First-principles data

- Rb2LiPuF6 (#225): r²SCAN+U calculated minimum direct energy gap 2.36 eV, calculated E_g (with SOC) 2.06 eV
- cubic Hf3N4 (I-43d), Si on N's site: DD-RSH-CAM (+3/+1) defect level above the top of the valence band 1.00 eV, (+3/+1) defect level below the bottom of the conduction band 0.87 eV, (+1/-1) defect level above the top of the valence band 1.34 eV, (+1/-1) defect level below the bottom of the conduction band 0.53 eV
- HgxCd1−xS (x = 0.0625)/HgxZn1−xSe (x = 0.375) heterojunction (substrate: Hg0.0625Cd0.9375S(001)): HSE06 + spin-orbit coupling conduction band offset of Hg0.375Zn0.625Se with respect to Hg0.0625Cd0.9375S -0.127 eV, valence band offset of Hg0.0625Cd0.9375S with respect to Hg0.375Zn0.625Se -0.738 eV, calculated band gap of Hg0.0625Cd0.9375S 1.98 eV, calculated band gap of Hg0.375Zn0.625Se 1.11 eV
- TiPt4Al3 (P4/mmm), on the lattice of TiRh4Al3: hybrid DFT (HSE06) electronic density of states near the Fermi level (within about 0.2 eV) 0.365 states/eV per atom